Calculated properties

When holes in the valence band of rhombohedral Mg<sub>4</sub>ZnSe<sub>5</sub> (#160) is calculated with r2SCAN + SOC, the highest power factor over relaxation time (with a coefficient of at least 100 microvolt per K, 300 K) is 2.4 ×10¹⁰ W/(m K² s) and the highest power factor over relaxation time (with a coefficient of at least 100 microvolt per K, 600 K) is 8.4 ×10¹⁰ W/(m K² s).

When holes in the valence band of monoclinic YP<sub>5</sub> (#11) is calculated with r2SCAN + SOC (remark: The undoped crystal's own electrons and holes change the coefficient by 10 μV/K or more up to 10¹⁹ per cm³ at 600 K and up to 10²⁰ at 900 K, and the second set's often at heavier doping and lower temperature too. Those values, of which some even have their sign reversed, hang on the gap, and on giving electrons and holes the same relaxation time. r2SCAN usually makes a gap too narrow. HSE06 gives these bands a gap of 0.70 eV), the highest power factor over relaxation time (with a coefficient of at least 100 microvolt per K, 300 K) is 3.6 ×10¹⁰ W/(m K² s).

When electron carriers in monoclinic MgZnGe<sub>2</sub>O<sub>6</sub> (#15) is calculated with r2SCAN + SOC, the highest power factor over relaxation time (300 K) is 2.4 ×10¹⁰ W/(m K² s), the highest power factor over relaxation time (600 K) is 6.6 ×10¹⁰ W/(m K² s) and the highest power factor over relaxation time (900 K) is 12 ×10¹⁰ W/(m K² s).

When electron carriers in orthorhombic AlVO<sub>4</sub> (#63) is calculated with r2SCAN + SOC, the highest power factor over relaxation time (300 K) is 29 ×10¹⁰ W/(m K² s), the highest power factor over relaxation time (600 K) is 34 ×10¹⁰ W/(m K² s) and the highest power factor over relaxation time (900 K) is 30 ×10¹⁰ W/(m K² s).